Calculated properties

We ran r2SCAN on L21 Cu2ZrIn(110) (remark: on (110), N next to Zr, H to Cu and Zr) and found that its activation barrier E_a for NH3(ads) dissociation calculated with the r2SCAN functional is 1.08 eV, its r²SCAN co-adsorption energy of adjacent NH3 fragments is -1.69 eV and its E_TS for NH3 dissociation in r2SCAN is -0.269 eV.
When Cd3Zn4Se7 (R3m) is calculated with HSE06, the calculated energy gap is 1.72 eV.
We ran r2SCAN on Ba3Ge5 (Cmcm) and found that its superconducting gap parameter Δ is 0.13 meV, its λ_L is 110 nm, its ξ is 400 nm, its electronic heat capacity coefficient renormalised by electron-phonon coupling is 12 mJ/(K² mol of formula units), its spin-summed density of states at the Fermi energy is 0.43 per eV per atom and its Drude plasma energy is 2.2 eV.
When C3 Mn2 Mo4 Zn3 (C2/c) is calculated with r2SCAN, the saturation magnetization is 0.40 T and the DOS spin polarization at E_F is -16 %.
We ran HSE06 on F6 Fe1 Nb1 (P-1) and found that its calculated direct band gap is 2.32 eV.
When a neutral Te vacancy in Al2 Si1 Te1 (I-42d) (Te-rich growth conditions) is calculated with r²SCANh, the E_f is 4.12 eV.
We ran r²SCAN+U on Cr1 Mo1 O3 (R-3) and found that its calculated density is 6.02 g/cm3 and its energy relative to the most stable decomposition products is 2 meV/atom.
We ran PBEsol on YHfN2 (R-3m) and found that its direction-averaged ρλ is 11.64 10⁻¹⁶ Ω m², its (ρλ)_ab is 12.17 10⁻¹⁶ Ω m², its ρ_0λ along c is 10.71 10⁻¹⁶ Ω m², its VRH Poisson's ratio is 0.206, its polycrystalline longitudinal sound velocity is 6.766 km s⁻¹ and its polycrystalline shear wave velocity is 4.116 km s⁻¹.